Computed values

[r2SCAN+rVV10] PaO2Cl (space group P6_3/mmc): heat of formation = -3.36 eV per atom
[PBE+D3(BJ)] VSnSe4 (space group C2/m), sheet, 1 layer: cleavage energy = 0.46 J/m2
[PET-MAD-S 1.6 (machine-learned potential)] CsCl-type BeNi, biaxial ε∥ = -0.8%, (001) plane: wavenumber of the lowest-lying optical phonon at the Brillouin zone centre (negative if imaginary) = 499.3 1/cm
[PBE0@PBE] Al3PAs2 (space group Imm2): calculated smallest valence-to-conduction band gap at the same k-point = 2.909 eV
[GGA-PBE] AlB2-type TaB2 (space group P6/mmm): elastic tensor component C13 = 198.8 GPa, elastic tensor component C33 = 458.7 GPa, elastic tensor component C44 = 218.0 GPa, polycrystalline Poisson's ratio ν (Hill average) = 0.226, vL (polycrystal) = 6.851 km s⁻¹, S-wave velocity of the polycrystalline material = 4.077 km s⁻¹
[r²SCAN] Hf2V3Zn (space group P6_3/mmc): calculated density = 9.64 g cm⁻³, E_hull (compound itself excluded from the hull) = 25 meV atom⁻¹, crystal binding energy relative to isolated atoms = 4.78 eV per atom, total density of states (TDOS) at EF = 0.85 per eV per atom
[r²SCAN] Li4ScRhSn2 (space group R3m): shear modulus = 33 GPa, modulus of elasticity = 83 GPa
[r²SCAN] NbVO4 (space group Cmmm): heat of formation = -2.79 eV per atom
[r²SCAN] CaIrSn (space group P-62m): calculated density = 9.08 g cm⁻³, E_hull (compound itself excluded from the hull) = 46 meV atom⁻¹, crystal binding energy relative to isolated atoms = 4.73 eV per atom, total density of states (TDOS) at EF = 0.45 per eV per atom
[r²SCAN] CoV2O5 (space group Cc): highest spin magnetic moment among all atomic sites = 2.600 μ_B
[r2SCAN] GaSb (dopant: Be, doping density: 10^18.4/cm³, growth: 450 °C at anion share 0.7) (remark: an upper limit): log10 of the compensating charge density in cm⁻³ = 12
[r²SCAN] LiMn2F6 (space group C2): calculated density = 3.80 g cm⁻³, E_hull (compound itself excluded from the hull) = 6 meV atom⁻¹, crystal binding energy relative to isolated atoms = 4.43 eV per atom